Computed values

Compound	Space group	Theory	Result
V2Co3Pt4	C2/m	r²SCAN	formation energy relative to the convex hull 56 meV/atom; cohesive energy (E_coh) 5.49 eV atom⁻¹; electronic DOS g(E_F) 0.78 per eV per atom; γ_band 16.65 mJ/(mol K²); crystallographic density D_x 14.59 g/cm3; ΔE_f with SOC -0.348 eV atom⁻¹
ZrCuP	I4/mmm	r²SCAN	formation energy relative to the convex hull 97 meV/atom; cohesive energy (E_coh) 5.26 eV atom⁻¹; electronic DOS g(E_F) 0.37 per eV per atom; γ_band 2.58 mJ/(mol K²); crystallographic density D_x 6.81 g/cm3
Y5Zr4	I4/mmm	r²SCAN	formation energy relative to the convex hull 147 meV/atom; cohesive energy (E_coh) 4.67 eV atom⁻¹; electronic DOS g(E_F) 1.29 per eV per atom; γ_band 27.36 mJ/(mol K²); crystallographic density D_x 5.28 g/cm3
Ru6ScTa5	Cmmm	r²SCAN	formation energy relative to the convex hull 62 meV/atom; cohesive energy (E_coh) 7.25 eV atom⁻¹; electronic DOS g(E_F) 0.81 per eV per atom; γ_band 22.8 mJ/(mol K²); crystallographic density D_x 13.64 g/cm3; ΔE_f with SOC -0.460 eV atom⁻¹
Ag2CdCl5	Cmcm	r²SCAN+rVV10	formation energy relative to the convex hull 58 meV/atom; cohesive energy (E_coh) 2.66 eV atom⁻¹; electronic DOS g(E_F) 0.26 per eV per atom; γ_band 4.88 mJ/(mol K²); crystallographic density D_x 4.07 g/cm3
Ag3Pd2Sr	P6/mmm	r²SCAN	formation energy relative to the convex hull 8 meV/atom; cohesive energy (E_coh) 3.44 eV atom⁻¹; electronic DOS g(E_F) 0.29 per eV per atom; γ_band 4.08 mJ/(mol K²); crystallographic density D_x 8.56 g/cm3
Mn2O7RaY2	I4/mmm	r²SCAN+U	formation energy relative to the convex hull 70 meV/atom; electronic DOS g(E_F) 0.08 per eV per atom; γ_band 2.2 mJ/(mol K²); crystallographic density D_x 6.76 g/cm3; ΔE_f with SOC -2.953 eV atom⁻¹
BaBi2Pd2	I4/mmm	r²SCAN+rVV10	formation energy relative to the convex hull 40 meV/atom; cohesive energy (E_coh) 3.91 eV atom⁻¹; electronic DOS g(E_F) 0.39 per eV per atom; γ_band 4.55 mJ/(mol K²); crystallographic density D_x 9.54 g/cm3; ΔE_f with SOC -0.631 eV atom⁻¹